Calculated properties

At the r²SCAN+rVV10 level, PtTeSe (#156) shows a field gradient Vzz (Te) of -7.58 ×10²¹ V/m², a field gradient's asymmetry (Te) of 0.00, a field gradient Vzz (Se) of -1.52 ×10²¹ V/m² and a field gradient's asymmetry (Se) of 0.00.
At the r2SCAN meta-GGA level, Ti4V4Mo3 (#12) shows a plasma frequency of 2.60 eV, a rms Fermi velocity of 1.92 ×10⁵ m/s, a resistivity times mean free path of 15.7 ×10⁻¹⁶ Ω m², a lowest plasma frequency of 1.72 eV, a highest plasma frequency of 3.36 eV and a resistivity times mean free path along best axis of 9.91 ×10⁻¹⁶ Ω m².